rhombohedral Sc8CTe4Se3 [R-3m, no. 166] by r2SCAN meta-GGA (remark: metallic, and in good metals electrons carry most of the heat) => bulk over shear modulus 1.56, longitudinal sound speed 5.30 km/s, transverse sound speed 3.12 km/s, mean sound speed 3.45 km/s, Debye temperature 368 K, minimum lattice thermal conductivity 0.82 W/(m K)
tetragonal MgBeSi2P4 [I-4, no. 82] by MS0 => volume 18.7 Å³/atom
rhombohedral Hf3Si3N8 [R3, no. 146] by DFT (PBEsol) => hole mass (harmonic mean over directions) 1.545 m_e
tetragonal Fe5Ni [P4/mmm, no. 123] by r2SCAN meta-GGA => field gradient Vzz (Ni) 0.93 ×10²¹ V/m², field gradient's asymmetry (Ni) 0.00, quadrupole coupling size (Ni) 3.64 MHz, highest NQR line (Ni) 1.82 MHz
Mg0.9375Cd0.0625S/MgSe0.1875S0.8125 heterojunction on a (001) GaAs substrate by HSE06 + SOC => electron barrier from the first layer into the second 0.080 eV, hole barrier from the first layer into the second -0.262 eV, calculated first layer's gap 4.288 eV, calculated second layer's gap 4.106 eV
triclinic C6H16CoN10O8 [P-1, no. 2] by r2SCAN+rVV10 => energy above hull 172 meV/atom, cohesive energy 4.40 eV/atom, density 2.03 g/cm³
AlN(10-10) with a HfN(100) overlayer by r2SCAN+rVV10 with HSE06 band edges (remark: this method failed a lab check: a barrier's change between two metals on one substrate) => electron barrier 2.28 eV, hole barrier 3.36 eV
Ag2CdSiTe2Se2 [C2] by HSE06 hybrid DFT => electronic permittivity 7.48, refractive index 2.74, birefringence 0.095, reflectance below the gap 0.216, electronic polarisability 36.4 Å³ per formula unit
tetragonal Ca2CoRu3Ge4 [P-4m2, no. 115] by r2SCAN meta-GGA => formation energy -0.50 eV/atom
CaYAu2In4 [Amm2] by r2SCAN meta-GGA => field gradient Vzz (Ca) 1.81 ×10²¹ V/m², field gradient's asymmetry (Ca) 0.61, quadrupole coupling size (Ca) 1.78 MHz, highest NQR line (Ca) 0.367 MHz, field gradient Vzz (Y) 4.94 ×10²¹ V/m², field gradient's asymmetry (Y) 0.77
tetragonal ScMg5Ag4 [P4/mmm, no. 123] by r2SCAN meta-GGA => electrons per atom (filled shells, Sc 3d) 2.1, band centre from the Fermi level (filled shells, Sc 3d) -0.82 eV, electrons per atom (filled shells, Ag 4d) 9.9, band centre from the Fermi level (filled shells, Ag 4d) -5.36 eV
PtF4(010)/BaSe(100) stack by r2SCAN+rVV10 => work of separation 1.67 J/m², shortest distance across 2.48 Å, interface dipole 5.40 eV
tetragonal CaAg2O4 [I41/a, no. 88] by r2SCAN meta-GGA => shear modulus 49 GPa, Young's modulus 129 GPa
Ca2Ni4RhSb3 [P-4m2] by r2SCAN meta-GGA => elastic constant (C11) 142 GPa, elastic constant (C12) 51.9 GPa, elastic constant (C13) 96.6 GPa, elastic constant (C33) 151 GPa, elastic constant (C66) 27.4 GPa
SrLa2Se3 [P-3m1] by r2SCAN+rVV10 => states at the Fermi level 0.39 per eV per atom
gallium mononitride, calcium-for-gallium substitution neighboring a calcium-for-gallium substitution (Ca_Ga–Ca_Ga) by HSE06 hybrid DFT => binding energy (positive if they attract) (Fermi level at mid-gap) -0.57 eV, binding energy (positive if they attract) (Fermi level at the conduction band's bottom) -0.57 eV, binding energy (positive if they attract) (between neutral defects) 0.17 eV
triclinic Na2ZrGe2O7 [P-1, no. 2], at a temperature of 300 K by r2SCAN meta-GGA => lattice thermal conductivity (a) 1.8 W/(m K), lattice thermal conductivity (b) 1.5 W/(m K), lattice thermal conductivity (c) 1.7 W/(m K)
monoclinic Sc6Si2PSe3 [C2/m, no. 12] by r2SCAN meta-GGA => electrons per atom (filled shells, Se 4p) 4.8, band centre from the Fermi level (filled shells, Se 4p) -4.44 eV
tetragonal Ca3BN3 [P4/mmm, no. 123], at a temperature of 300 K by r2SCAN meta-GGA => frequency below which heat is carried in 100 nm grains (50%) 138 cm-1, frequency below which heat is carried in 100 nm grains (90%) 276 cm-1
kyanite (Al2SiO5), nitrogen-for-oxygen substitution (N_O), on the 2i (0.26, 0.5, 0.72) site by HSE06 hybrid DFT => zero phonon line (electron capture at charge 0) 4.56 eV, relaxation energy (electron capture at charge 0) 1.46 eV, mean phonon energy (electron capture at charge 0) 91 meV, lower bound on the Huang Rhys factor (electron capture at charge 0) 16.1, classical barrier to nonradiative capture (electron capture at charge 0) 1.64 eV, emission peak if radiative (electron capture at charge 0) 3.10 eV
monoclinic Ba2CoB2O6 (100) surface [C2/m, no. 12], 12.5 Å thin film by r2SCAN+rVV10 (remark: not the ground state) => surface ionization energy 3.33 eV
orthorhombic Mg6Rh5Ag [Cmmm, no. 65] by r2SCAN meta-GGA => shear modulus 59.6 GPa, Young's modulus 153 GPa, Poisson ratio 0.28, density 7.02 g/cm³, hydrostatic bulk modulus 117 GPa, universal anisotropy index 0.34
MnCo2Ge [Fm-3m], -4.5% biaxial strain in the (001) plane by r2SCAN+SOC => net magnetic moment 1.25 μB/atom; vs lab value: unstrained MnCo2Ge (L21, Fm-3m): saturation moment per atom = 1.28 μB (spontaneous magnetisation at 4.2 or 5 K)
rhombohedral sodium hydrogen fluoride [R-3m, no. 166] by r2SCAN meta-GGA => bulk over shear modulus 3.74, longitudinal sound speed 4.83 km/s, transverse sound speed 2.14 km/s, mean sound speed 2.42 km/s, Debye temperature 318 K, minimum lattice thermal conductivity 0.99 W/(m K)
ScCo2Si2 [I4/mmm] by r2SCAN meta-GGA => root-mean-square Fermi velocity 4.60 10⁵ m/s, plasma frequency along a 3.54 eV, plasma frequency along b 3.54 eV, plasma frequency along c 5.12 eV
CaF2(110) with a LaZn(110) overlayer by r2SCAN+rVV10 with HSE06 band edges (remark: this method failed a lab check: a barrier's change between two metals on one substrate) => electron barrier 1.47 eV, hole barrier 8.02 eV
monoclinic Pd2VSe6 [C2/m, no. 12] by r2SCAN+rVV10 => nearest neighbours (Pd–Se) 2.50 Å, nearest neighbours (V–Se) 2.53 Å
trigonal ZrSn2S4Se2 [P3m1, no. 156] by HSE06+D3(BJ) => lowest optical phonon at the zone centre (negative if imaginary) 27.11 cm⁻¹
rhombohedral BaIn2Br6 [R3, no. 146] by r2SCAN+rVV10 => electrons per atom (filled shells, Ba 5p) 6.0, band centre from the valence band top (filled shells, Ba 5p) -12.56 eV, electrons per atom (filled shells, In 5s) 1.4, band centre from the valence band top (filled shells, In 5s) -3.23 eV, electrons per atom (filled shells, In 5p) 1.2, electrons per atom (filled shells, Br 4p) 5.5
trigonal LiCdRuF6 [P-31c, no. 163] by HSE06 hybrid DFT => calculated band gap 2.78 eV
trigonal ordered Cd0.625Hg0.375S [P3m1, no. 156] by DFT-LDA (remark: doubtful: it includes the strain energy of another functional's geometry) => formation energy -0.52 eV/atom
tetragonal TaTiSi [P4/nbm, no. 125], periodic 2/2 multilayer by PET-MAD-S 1.6 (machine-learned potential) => volume 15.8 Å³/atom